Within r2SCAN+rVV10, La2WO5(O2) (P212121) is found to have a total magnetic moment of 0.00 μB/formula unit.
In₂SiS₅ (P2₁) was studied in r2SCAN+rVV10, where its total magnetic moment equals 0.00 μB/formula unit.